Calculated properties

With r2SCAN and HSE06, we obtain for Gd2Ti2O7 [C2/m] a strongest IR peak position of 626 1/cm, an integrated molar absorption coefficient of the strongest IR band of 3694 km/mol, a sum of IR intensities of 13744 km/mol and a highest polar LO phonon frequency of 933 1/cm.
Calculations on Sr5P4 [Cmce] with r2SCAN+rVV10 and r2SCAN yield a strongest IR peak position of 180 1/cm, an integrated molar absorption coefficient of the strongest IR band of 1086 km/mol, a sum of IR intensities of 3953 km/mol and a highest polar LO phonon frequency of 280 1/cm.